{"compound": "orthorhombic BeSiN2", "space_group": "Pna21", "method": "a calculation of effective masses (r²SCAN on HSE06's structure, without spin-orbit coupling)", "energy of the lowest opposite-spin conduction state above the conduction band minimum [eV]": 0.00, "energy separation to the next conduction band at the CBM [eV]": 0.63, "closest approach in energy of the top valence band to the next lower band around the VBM [eV]": 0.00, "m_h* along the lightest direction [mₑ]": 0.85, "largest principal effective mass of holes [mₑ]": 2.70, "energy separation between the VBM and the opposite-spin valence band edge [eV]": 0.00}
{"compound": "Al2InKTe4", "space_group": "I422", "method": "a calculation of effective masses (r²SCAN on HSE06's structure, without spin-orbit coupling)", "energy of the lowest opposite-spin conduction state above the conduction band minimum [eV]": 0.00, "energy separation to the next conduction band at the CBM [eV]": 0.41, "closest approach in energy of the top valence band to the next lower band around the VBM [eV]": 0.00, "m_h* along the lightest direction [mₑ]": 1.28, "largest principal effective mass of holes [mₑ]": 2.35, "energy separation between the VBM and the opposite-spin valence band edge [eV]": 0.00}